{"compound": "(101) AgBaTeF surface", "space_group": "P4/nmm, No. 129", "system": "outermost layer Te, subsurface AgF, from the bulk band edges", "method": "r²SCAN+rVV10", "surface electron affinity (EA) [eV]": 2.72}